Calculated properties

| Formula | Symmetry | Method | Result |
|---|---|---|---|
| nickel manganese iron oxide (Ni$_3$MnFe$_2$O$_8$) | Imma | r²SCAN+U | unit cell volume 573.4 Å³; number of formula units Z 4 |
| BaZrO$_2$I$_2$ | P4mm | SevenNet-0+D3(BJ) (machine-learned potential) | volume of the unit cell 144.0 Å³; number of atoms in the cell 6 |
| K$_2$Na$_2$SSe | P4mm | LDA | cell volume (6 atoms) 151.9 Å³ |
| Fe-Co-Sn compound Fe$_4$CoSn$_2$ | R$\bar{3}$m | r2SCAN | cell volume V (hexagonal axes) 297.0 Å³; number of formula units Z 3 |
| CuAlSiTe$_4$ | I$\bar{4}$ | r²SCAN+rVV10 | unit cell volume (14 atoms) 398.9 Å³ |
| strontium palladium oxide (SrPd$_3$O$_4$) | Pm$\bar{3}$n | r2SCAN | cell volume V (Z = 2) 199.7 Å³ |
| strontium zirconium titanium oxide (Sr$_2$ZrTiO$_6$) | Pmm2 | MACE-MPA-0 (machine-learned potential) | unit-cell volume (10 atoms) 138.0 Å³ |
| silver nickel sulfide (AgNi$_2$S$_4$) | Fd$\bar{3}$m | r2SCAN | unit cell volume 952.0 Å³; number of formula units Z 8 |
| antiperovskite Ti$_3$InC | Pm$\bar{3}$m | PBEsol | cell volume V 74.03 Å³; number of atoms in the cell 5; volume per atom 14.81 Å³ |
| cesium beryllium hafnium sulfide (Cs$_2$BeHfS$_4$) | Fddd | r²SCAN+rVV10 | volume of the unit cell 1960 Å³; number of formula units Z 8; volume per atom 30.63 Å³ |
| thallium lead uranium oxide (Tl$_4$PbU$_3$O$_{12}$) | Im$\bar{3}$m | r2SCAN | cell volume V 676.8 Å³; number of atoms in the cell 40; volume per atom 16.92 Å³ |
| yttrium scandium gallium nitride (YSc$_2$GaN$_4$) | Pmmm | r2SCAN | unit-cell volume 94.57 Å³; number of atoms in the cell 8 |
| cobalt germanide (Co$_3$Ge) | Immm | r2SCAN | unit cell volume 92.00 Å³; number of atoms in the cell 8 |
| lanthanum copper tin oxide (La$_3$CuSnO$_7$) | P6$_3$ | r2SCAN | unit cell volume (Z = 2) 358.6 Å³ |
| Ca$_3$Fe$_2$Si$_4$O$_{14}$ | C2/c | r²SCAN+U | unit cell volume 1086 Å³; number of formula units Z 4; volume per atom 11.80 Å³ |
| Ag$_2$MgGeSe$_4$ | I$\bar{4}$ | r²SCAN+rVV10 | cell volume (Z = 2) 406.9 Å³; volume per atom 25.43 Å³ |
| calcium zirconium niobium boride (CaZrNb$_2$B$_8$) | Immm | r²SCAN+SOC | cell volume V (24 atoms) 239.8 Å³; volume per atom 9.990 Å³ |
| Zn$_6$TeS$_2$Se$_3$ | C2 | PBEsol | unit cell volume (24 atoms) 531.0 Å³; volume per atom 22.13 Å³ |
| silver aluminium oxide | P6$_3$/mmc | r2SCAN | cell volume V 88.08 Å³; number of formula units Z 2; volume per atom 11.01 Å³ |
| K2ZrSi3O9 | P63/m | r2SCAN | unit cell volume (30 atoms) 425.7 Å³ |
| potassium lead yttrium iodide (KPb$_2$YI$_8$) | P2/m | r²SCAN+rVV10 | unit cell volume (12 atoms) 526.0 Å³ |
| Cu$_2$InSe$_2$S | Cc | r2SCAN | unit cell volume (Z = 4) 525.6 Å³ |
| RbAuSe | Cmcm | PBEsol | conventional cell volume (Z = 4) 383.0 Å³ |
| silver mercury gallium sulfide (AgHg$_2$GaS$_4$) | I$\bar{4}$2m | r2SCAN | cell volume V 379.5 Å³; number of atoms in the cell 16 |